Computed values

## Au3ScO6 (P-1), temperature: 900, bands: hse06, carriers: electrons, doping: 19
strained cells' stresses (r2SCAN) results
longitudinal modulus, as AMSET was given it: 171 GPa